Simulation summary

At the DFT (r2SCAN) level, Lu(CH3ON)2(HCO2)3 (C2) shows an electron mass (along b) of 3.7 m_e and an electron mass (at 5° from the normal to the ab plane) of 35 m_e.

At the r2SCAN+rVV10 level, PbMgAt$_4$ (C2/m, monoclinic) shows an electron mass (at 2° from c) of 0.21 m_e, an electron mass (along b) of 0.23 m_e and an electron mass (at 2° from the normal to the bc plane) of 3.2 m_e.

At the r2SCAN+rVV10 level, Rb2MoS4 (rubidium molybdenum sulfide) (Pnma, no. 62) shows an electron mass (along b) of 0.76 m_e, an electron mass (along c) of 1.6 m_e and an electron mass (along a) of 1.7 m_e.

At the DFT (r2SCAN) level, Ta$_2$Ac$_3$O$_2$N$_5$ (I4/mmm, tetragonal) shows an electron mass (in the ab plane) of 0.14 m_e.

According to r2SCAN+U, CoMnGaO4 (P4122) has an electron mass (in the ab plane) of 0.94 m_e and an electron mass (along c) of 5.1 m_e.

According to DFT (r2SCAN), scheelite-type TcNaO$_4$ (I4$_1$/a, tetragonal) has an electron mass (in the ab plane) of 2.3 m_e and an electron mass (along c) of 5.2 m_e.

At the r2SCAN+rVV10 level, C22H16N2 (P-1) shows an electron mass (at 4° from b) of 1.2 m_e, an electron mass (at 21° from a) of 2.1 m_e and an electron mass (at 16° from the normal to the ab plane) of 5.0 m_e.

According to r2SCAN+rVV10, Hg$_3$Cs$_2$I$_8$ (Cm, monoclinic) has an electron mass (at 15° from [101]) of 0.32 m_e, an electron mass (at 13° from [10−1]) of 0.41 m_e and an electron mass (along b) of 0.55 m_e.